Q: What does r2SCAN with spin–orbit coupling give for hole carriers in orthorhombic La3SbN2 (Pmmn, #59) (remark: The undoped crystal's own electrons and holes change the coefficient by 10 μV/K or more up to 10¹⁸ per cm³ at 300 K, up to 10¹⁹ at 600 K and up to 10²⁰ at 900 K, and the second set's often at heavier doping and lower temperature too. Those values hang on the gap, and on giving electrons and holes the same relaxation time. r2SCAN usually makes a gap too narrow. HSE06 gives these bands a gap of 0.25 eV)?
A: The highest power factor over relaxation time (300 K) is 6.7 ×10¹⁰ W/(m K² s), the highest power factor over relaxation time (600 K) is 16 ×10¹⁰ W/(m K² s) and the highest power factor over relaxation time (900 K) is 22 ×10¹⁰ W/(m K² s).

Q: What does HSE06 with spin–orbit coupling give for hole carriers in lautite (CuAsS)?
A: The highest power factor over relaxation time (with a coefficient of at least 100 microvolt per K, 300 K) is 4.5 ×10¹⁰ W/(m K² s) and the highest power factor over relaxation time (with a coefficient of at least 100 microvolt per K, 600 K) is 29 ×10¹⁰ W/(m K² s).

Task: estimate the HSE06 with spin–orbit coupling result for hole carriers in tetragonal TiPbO3 (P4mm, #99).
Answer: highest power factor over relaxation time (300 K) 6.7 ×10¹⁰ W/(m K² s), highest power factor over relaxation time (600 K) 18 ×10¹⁰ W/(m K² s) and highest power factor over relaxation time (900 K) 33 ×10¹⁰ W/(m K² s)

Q: What does r2SCAN with spin–orbit coupling give for electrons in MgCdGe2P4 (I-4)?
A: The highest power factor over relaxation time (300 K) is 20 ×10¹⁰ W/(m K² s), the highest power factor over relaxation time (600 K) is 62 ×10¹⁰ W/(m K² s) and the highest power factor over relaxation time (900 K) is 97 ×10¹⁰ W/(m K² s).

Q: What does HSE06 with spin–orbit coupling give for hole carriers in orthorhombic TeO2 (Pmc21, #26)?
A: The highest power factor over relaxation time (300 K) is 11 ×10¹⁰ W/(m K² s), the highest power factor over relaxation time (600 K) is 25 ×10¹⁰ W/(m K² s) and the highest power factor over relaxation time (900 K) is 37 ×10¹⁰ W/(m K² s).

Q: What does HSE06 with spin–orbit coupling give for electrons as charge carriers in monoclinic PdP2 (C2/c, #15)?
A: The highest power factor over relaxation time (with a coefficient of at least 100 microvolt per K, 300 K) is 8.9 ×10¹⁰ W/(m K² s) and the highest power factor over relaxation time (with a coefficient of at least 100 microvolt per K, 600 K) is 42 ×10¹⁰ W/(m K² s).

Task: estimate the r2SCAN with spin–orbit coupling result for hole carriers in tetragonal CuSrSF (P4/nmm, #129).
Answer: highest power factor over relaxation time (300 K) 15 ×10¹⁰ W/(m K² s), highest power factor over relaxation time (600 K) 28 ×10¹⁰ W/(m K² s) and highest power factor over relaxation time (900 K) 36 ×10¹⁰ W/(m K² s)

Q: What does r2SCAN with spin–orbit coupling give for electrons in Rb2(N3)I (P4/mbm)?
A: The highest power factor over relaxation time (with a coefficient of at least 100 microvolt per K, 300 K) is 5.2 ×10¹⁰ W/(m K² s).

Task: estimate the r2SCAN with spin–orbit coupling result for electrons as charge carriers in monoclinic GaInTe3 (Cc, #9) (remark: The undoped crystal's own electrons and holes change the coefficient by 10 μV/K or more up to 10¹⁸ per cm³ at 900 K, and the second set's often at heavier doping and lower temperature too. Those values hang on the gap, and on giving electrons and holes the same relaxation time. r2SCAN usually makes a gap too narrow. HSE06 gives these bands a gap of 1.18 eV).
Answer: highest power factor over relaxation time (300 K) 11 ×10¹⁰ W/(m K² s), highest power factor over relaxation time (600 K) 34 ×10¹⁰ W/(m K² s) and highest power factor over relaxation time (900 K) 62 ×10¹⁰ W/(m K² s)

Q: What does r2SCAN with spin–orbit coupling give for electrons as charge carriers in triclinic ZnC8O4F4·4H2O (P-1, #2) (remark: The electrons are so heavy that they may hop rather than move in bands, which the calculation assumes)?
A: The highest power factor over relaxation time (300 K) is 4.3 ×10¹⁰ W/(m K² s), the highest power factor over relaxation time (600 K) is 3.2 ×10¹⁰ W/(m K² s) and the highest power factor over relaxation time (900 K) is 2.3 ×10¹⁰ W/(m K² s).

Q: What does HSE06 with spin–orbit coupling give for hole carriers in tetragonal AlGaCaSe4 (P4/nbm, #125)?
A: The highest power factor over relaxation time (300 K) is 15 ×10¹⁰ W/(m K² s), the highest power factor over relaxation time (600 K) is 29 ×10¹⁰ W/(m K² s) and the highest power factor over relaxation time (900 K) is 42 ×10¹⁰ W/(m K² s).

Q: What does r2SCAN with spin–orbit coupling give for hole carriers in tetragonal GaInCuAgTe4 (I-4, #82) (remark: The undoped crystal's own electrons and holes change the coefficient by 10 μV/K or more up to 10¹⁸ per cm³ at 600 K and up to 10¹⁹ at 900 K, and the second set's often at heavier doping and lower temperature too. Those values, of which some even have their sign reversed, hang on the gap, and on giving electrons and holes the same relaxation time. r2SCAN usually makes a gap too narrow. HSE06 gives these bands a gap of 0.90 eV)?
A: The highest power factor over relaxation time (with a coefficient of at least 100 microvolt per K, 600 K) is 16 ×10¹⁰ W/(m K² s).

Q: What does r2SCAN with spin–orbit coupling give for hole carriers in monoclinic ScBiS3 (P21/m, #11) (remark: The undoped crystal's own electrons and holes change the coefficient by 10 μV/K or more up to 10¹⁸ per cm³ at 900 K, and the second set's often at heavier doping and lower temperature too. Those values hang on the gap, and on giving electrons and holes the same relaxation time. r2SCAN usually makes a gap too narrow. HSE06 gives these bands a gap of 1.39 eV)?
A: The highest power factor over relaxation time (300 K) is 8.0 ×10¹⁰ W/(m K² s), the highest power factor over relaxation time (600 K) is 16 ×10¹⁰ W/(m K² s) and the highest power factor over relaxation time (900 K) is 22 ×10¹⁰ W/(m K² s).

Task: estimate the r2SCAN with spin–orbit coupling result for electrons as charge carriers in monoclinic MgBaSiS4 (P21/m, #11).
Answer: highest power factor over relaxation time (300 K) 16 ×10¹⁰ W/(m K² s), highest power factor over relaxation time (600 K) 30 ×10¹⁰ W/(m K² s) and highest power factor over relaxation time (900 K) 41 ×10¹⁰ W/(m K² s)

Q: What does HSE06 with spin–orbit coupling give for hole carriers in monoclinic Bi2Ba2S5 (C2/m, #12)?
A: The highest power factor over relaxation time (with a coefficient of at least 100 microvolt per K, 300 K) is 11 ×10¹⁰ W/(m K² s).

Task: estimate the HSE06 with spin–orbit coupling result for hole carriers in rhombohedral PtSe2 (R-3m, #166).
Answer: highest power factor over relaxation time (300 K) 5.9 ×10¹⁰ W/(m K² s), highest power factor over relaxation time (600 K) 17 ×10¹⁰ W/(m K² s) and highest power factor over relaxation time (900 K) 28 ×10¹⁰ W/(m K² s)